Calculated properties

InAsSe in Pm, #6 was studied in r2SCAN+rVV10, where its net magnetic moment equals 0.00 μB per atom.
Within HISS, PtNi₂Ga in P4/mmm, #123 (remark: doubtful: it relaxed to a cell whose proportions differ from the given one's by over 8%) is found to have a net magnetic moment of 0.38 μB per atom.
Within r2SCAN, SrScMg2 in P4/mmm is found to have a net magnetic moment of 0.07 μB per atom.
Within r2SCAN, Cs₂Pb₂Po(CO₃)F₂ in P3m1, #156 is found to have a net magnetic moment of 0.00 μB per atom.
Within r2SCAN, NpB₁₂H₁₂ in P1, #1 is found to have a net magnetic moment of 0.20 μB per atom.
Within PBEsol, U₂O₂Cl₅ in Cmmm, #65 is found to have a net magnetic moment of 0.33 μB per atom.
Nb₆AlSn in Pm3̄, #200 was studied in PBEsol, where its net magnetic moment equals 0.00 μB per atom.
La4Co3FeO12 in P-1 was studied in r2SCAN+U, where its net magnetic moment equals 0.45 μB per atom.
PdSn₂ in Pa3̄, #205 was studied in r2SCAN, where its net magnetic moment equals 0.00 μB per atom.
Within r2SCAN, alpha-Li₃AlH₆ is found to have a net magnetic moment of 0.00 μB per atom.
Within r2SCAN, Ti₃Rh₃Ga₂ in R3m, #160 is found to have a net magnetic moment of 0.37 μB per atom.
Within r2SCAN, CaNb₄Pd₂ in Cmmm, #65 is found to have a net magnetic moment of 0.00 μB per atom.
Within LDA, CsNiRhCl6 in P-31m is found to have a net magnetic moment of 0.22 μB per atom.
Within r2SCAN, SrMg(TeO₃)₂ in Pnma, #62 is found to have a net magnetic moment of 0.00 μB per atom.
RuFeRhGa in F-43m was studied in HSE06, where its net magnetic moment equals 1.07 μB per atom.
Bi₄Te₅S in Cm, #8 was studied in r2SCAN+rVV10, where its net magnetic moment equals 0.00 μB per atom.